First-principles data

Task: estimate the r2SCAN meta-GGA result for Rh5PdZn6 [Cmmm].
Answer: lightness (L*) 77, CIELAB a* (+ red, − green) -1, yellowness (b*) 0.00 and metric chroma C*ab 1

Task: estimate the r2SCAN meta-GGA result for SrPt3Ge [I4mm, No. 107].
Answer: lightness (L*) 80, CIELAB a* (+ red, − green) -2, yellowness (b*) 6 and metric chroma C*ab 6

Task: estimate the r2SCAN+rVV10 result for RbAgHfTeSeS [P21/m, No. 11].
Answer: lightness (L*) 62, CIELAB a* (+ red, − green) -1, yellowness (b*) -6 and metric chroma C*ab 6

Task: estimate the r2SCAN meta-GGA result for Mg6IrPt5 [Cmmm, No. 65].
Answer: lightness (L*) 84, CIELAB a* (+ red, − green) 2, yellowness (b*) 4 and metric chroma C*ab 4

Q: What does r2SCAN meta-GGA give for Sr5Pd2Au [I4/mcm]?
A: The lightness (L*) is 79, the CIELAB a* (+ red, − green) is -1, the yellowness (b*) is 7 and the metric chroma C*ab is 7.

Q: What does r2SCAN meta-GGA give for Hf3PdPt12 [P4/mmm]?
A: The lightness (L*) is 81, the CIELAB a* (+ red, − green) is 1, the yellowness (b*) is 3 and the metric chroma C*ab is 3.

Task: estimate the r2SCAN meta-GGA result for Sr3Au2P4 [C2/m, No. 12].
Answer: lightness (L*) 68, CIELAB a* (+ red, − green) 2, yellowness (b*) 2 and metric chroma C*ab 3

Task: estimate the r2SCAN meta-GGA result for Ru2NbGa [P4/mmm, No. 123].
Answer: lightness (L*) 80, CIELAB a* (+ red, − green) -2, yellowness (b*) 1 and metric chroma C*ab 2

Q: What does r2SCAN meta-GGA give for Ba3BiSn2O9 [P-3m1]?
A: The lightness (L*) is 45, the CIELAB a* (+ red, − green) is -1, the yellowness (b*) is -3 and the metric chroma C*ab is 3.

Q: What does r2SCAN meta-GGA give for CaGa2Al [Cmcm, No. 63]?
A: The lightness (L*) is 82, the CIELAB a* (+ red, − green) is -1, the yellowness (b*) is -5 and the metric chroma C*ab is 6.

Q: What does r2SCAN meta-GGA give for VMoRh [P4/nmm, No. 129]?
A: The lightness (L*) is 84, the CIELAB a* (+ red, − green) is -1, the yellowness (b*) is 0.00 and the metric chroma C*ab is 1.

Task: estimate the r2SCAN meta-GGA result for PdSnTe [Pca21, No. 29].
Answer: lightness (L*) 81, CIELAB a* (+ red, − green) 1, yellowness (b*) 0.00 and metric chroma C*ab 1

Q: What does r2SCAN meta-GGA give for Pt4InB [C2/c]?
A: The lightness (L*) is 77, the CIELAB a* (+ red, − green) is 2, the yellowness (b*) is 6 and the metric chroma C*ab is 7.

Task: estimate the r2SCAN meta-GGA result for ZrMn2Al5 [I4/mmm, No. 139].
Answer: lightness (L*) 78, CIELAB a* (+ red, − green) 1, yellowness (b*) 1 and metric chroma C*ab 1

Task: estimate the r2SCAN meta-GGA result for Er2Ru3Si5 [Ibam, No. 72].
Answer: lightness (L*) 72, CIELAB a* (+ red, − green) 1, yellowness (b*) 0.00 and metric chroma C*ab 1

Task: estimate the r2SCAN meta-GGA result for LaRhZn2 [Cmcm].
Answer: lightness (L*) 78, CIELAB a* (+ red, − green) 0.00, yellowness (b*) 1 and metric chroma C*ab 1